DFT results

rhombohedral Ag5IO6 (silver orthoperiodate) in R-3c, no. 167; HSE06+D3; conventional cell volume (hexagonal axes, 72 atoms) 956.9 Å³
WRhCu2 in P4/mmm; SCAN; volume of the conventional unit cell (4 atoms) 52.10 Å³